Within r²SCAN+rVV10, AcTeI (P4/nmm) is found to have a magnetization M of 0.0 μ_B/atom.
Within r2SCAN, TaSbO₄F₂ (Imma) is found to have a magnetization M of 0.0 μ_B/atom.
Cs₂ThCl₆ (P3̄m1) was studied in r²SCAN+rVV10, where its magnetization M equals 0.0 μ_B/atom.
Pb₂CoTaO₆ (C2/m) was studied in r²SCAN+U, where its magnetization M equals 0.0 μ_B/atom.
inverse spinel nickel manganite (Imma) was studied in r²SCAN+U, where its magnetization M equals 0.9 μ_B/atom. Experimentally, NiMn2O4 (spinel, Fd-3m) has a saturation moment per atom of 0.25 μB.
Within PBE, LiPt (Fd3̄m) is found to have a magnetization M of 0.0 μ_B/atom.
Within r2SCAN, Li₃S₂ (P2₁/c) is found to have a magnetization M of 0.0 μ_B/atom.
Within r²SCAN+U, La₂ZnNiO₅ (P2/m) is found to have a magnetization M of 0.0 μ_B/atom.
Within r2SCAN, CsBaSn4 (F-43m) is found to have a magnetization M of 0.0 μ_B/atom.
Within r²SCAN+rVV10, LiTlTe (P6₃/mmc) is found to have a magnetization M of 0.0 μ_B/atom.
Mg₂CdWN₄ (Pmn2₁) was studied in r2SCAN, where its magnetization M equals 0.0 μ_B/atom.
Cs2PbZnF6 (Fm-3m) was studied in PBE0, where its magnetization M equals 0.0 μ_B/atom.
Within PBE, LiSr₄As₂Te (I4/mcm) is found to have a magnetization M of 0.1 μ_B/atom.
Within r2SCAN, Hf2BeSi (P21/m) is found to have a magnetization M of 0.0 μ_B/atom.
Within r2SCAN, RbSbO₃ (I4₁md) is found to have a magnetization M of 0.0 μ_B/atom.
lanthanum magnesium titanate (Pmma) was studied in r2SCAN, where its magnetization M equals 0.0 μ_B/atom.
Within r2SCAN, KAgBi₂S₄ (C2/m) is found to have a magnetization M of 0.0 μ_B/atom.
C₇P₂O₃ (P3) was studied in r²SCAN+rVV10, where its magnetization M equals 0.0 μ_B/atom.
LiCrMoCl₇ (C2) was studied in r2SCAN (remark: the magnetic order is undecided), where its magnetization M equals 0.0 μ_B/atom.
CsBeVO4 (P63) was studied in r²SCAN+rVV10, where its magnetization M equals 0.0 μ_B/atom.
thallium selenite (C2) was studied in r²SCAN+rVV10, where its magnetization M equals 0.0 μ_B/atom.
Within r²SCAN+rVV10, AgHg₂InTe₄ (I4̄2m) is found to have a magnetization M of 0.0 μ_B/atom.
Within PBE, magnesium silicide (P6̄2m) is found to have a magnetization M of 0.0 μ_B/atom.
Within r2SCAN, Na₂Ni₃S₄ (Fddd) is found to have a magnetization M of 0.0 μ_B/atom.
Within r2SCAN, Pa₂SiO₇ (I222) is found to have a magnetization M of 0.0 μ_B/atom.
Within r²SCAN+rVV10, KH₄Cl₅ (I4₁md) is found to have a magnetization M of 0.0 μ_B/atom.
SiH₃ (P2₁/c) was studied in r²SCAN+D3, where its magnetization M equals 0.0 μ_B/atom.
NaNb2O4Br3 (Cmm2) was studied in rev-vdW-DF2, where its magnetization M equals 0.0 μ_B/atom.
Within r²SCAN+rVV10, Li2AgAs (Cmcm) is found to have a magnetization M of 0.0 μ_B/atom.
Within r2SCAN, Hg₃Se₂F₂ (I2₁3) is found to have a magnetization M of 0.0 μ_B/atom.
Within rev-vdW-DF2, KRa₃F₆ (R3̄m) is found to have a magnetization M of 0.0 μ_B/atom.
Within r²SCAN+D3, zirconium diiodide (P1̄) is found to have a magnetization M of 0.0 μ_B/atom.